Calculated properties

Task: estimate the r2SCAN with HSE06 band edges result for Br(Te) in marcasite-type OsTe2.
Answer: (+1/0) charge transition level above the VBM 0.66 eV, (+1/0) charge transition level below the CBM 0.46 eV, (0/-1) charge transition level above the VBM 0.96 eV and (0/-1) charge transition level below the CBM 0.16 eV

Q: What does DFT-r2SCAN give for ZrRh5In4 (P4/mmm)?
A: The average Bader volume of Zr is 12.5 Å3, the average Bader volume of Rh is 18.7 Å3 and the average Bader volume of In is 15.3 Å3.

Task: estimate the DFT-r2SCAN result for BaCaPtSi3 (Fmmm).
Answer: elastic shear modulus 38.8 GPa, Young's modulus (Y) 98.8 GPa, Poisson ratio 0.27, ρ 5.38 g cm⁻³, bulk modulus 69.5 GPa and AU 0.91

Task: estimate the r2SCAN+rVV10 with HSE06 band edges result for cubic InP (110)/hexagonal Al5C3N (0001).
Answer: Ev(film) - Ev(substrate) -0.14 eV and Ec(film) - Ec(substrate) -1.06 eV